Simulation summary

Task: estimate the PBEsol result for NaScPb₂O₆ in R3.
Answer: frequency of the lowest Γ-point optical mode (negative values denote imaginary frequencies) 119.7 cm⁻¹